We ran GGA-PBEsol on a (0 1 0)-oriented surface of roterbärite (BiPdCuSe₃) (7.9-Å-thick slab) and found that its γ_surf is 0.58 J/m².

We ran GGA-PBEsol on the (11-20) surface of Au6CuSn12 [R-3] (12.1 Å film) and found that its γ_surf is 0.67 J/m².

When Y₂O₅Te(2 1 1̄) [P2₁/c] is calculated with r²SCAN, the γ_surf is 0.75 J/m².

We ran r²SCAN+rVV10 on chalcopyrite silver aluminum diselenide(1 0 1) and found that its γ_surf is 0.54 J/m².